Calculations on SnGe₃ in P4̄m2 with r2SCAN yield a S11 + S12 at 0 K of 9.22 1/TPa, a 0 K compliance matrix element S13 of -3.56 1/TPa and a 0 K compliance matrix element S33 of 12.5 1/TPa.
Calculations on bismuth(V) fluoride in I4/m with r²SCAN+rVV10 yield a S11 + S12 at 0 K of 23.6 1/TPa, a 0 K compliance matrix element S13 of -0.31 1/TPa and a 0 K compliance matrix element S33 of 4.20 1/TPa.
Calculations on V2AlC MAX phase in P63/mmc with r2SCAN yield a S11 + S12 at 0 K of 2.69 1/TPa, a 0 K compliance matrix element S13 of -0.82 1/TPa and a 0 K compliance matrix element S33 of 3.45 1/TPa.
With r2SCAN, we obtain for 2H-metallic silver a S11 + S12 at 0 K of 6.08 1/TPa, a 0 K compliance matrix element S13 of -2.73 1/TPa and a 0 K compliance matrix element S33 of 8.73 1/TPa.